First-principles data

Calculations on a vacant O site (VO) in α-Sr$_3$(PO$_4$)$_2$ (space group No. 166) (18h site at (0.16, 0.84, 0.57)) with HSE06 (remark: further charges may be stable) yield a (0/2+) charge transition level above the VBM of 3.24 eV and a (0/2+) charge transition level below the CBM of 4.20 eV.